First-principles data

| Compound | Space group | Functional | Powder d [pm/V] | Largest d with pump and harmonic polarised alike [pm/V] | Miller ratio [pm/V] |
|---|---|---|---|---|---|
| InZnF4 | P1 | r²SCAN | 0.95 | 1.75 | 0.090 |
| SnZn2SiAs4 | I-4 | r²SCAN | 110 | 150 | 0.081 |
| VLaCa2N4 | Pmn21 | r²SCAN | 8.11 | 14.0 | 0.073 |
| GaInP2S8 | P222 | r²SCAN | 2.40 | 3.28 | 0.084 |
| Al5AuTe8 | P-42m | r²SCAN | 34.5 | 47.2 | 0.099 |